Simulation summary

When Ni2V4O9 [Cc] is calculated with HSE06, the net magnetization is 0.13 μ_B/atom.